Calculated properties

rhombohedral MnFe3Ge2O8 (R3m); r²SCAN; unit cell volume (hexagonal axes): 445.6 Å³; number of formula units Z: 3
hexagonal CaAuP (P63/mmc); LDA; unit cell volume (Z = 2): 117.3 Å³
tetragonal SnSiO4 (P-421m); GGA-PBEsol; unit cell volume: 119.0 Å³; number of atoms in the cell: 12
monoclinic Ru2PbSi (P21); GGA-PBEsol; unit cell volume: 127.5 Å³; number of formula units Z: 2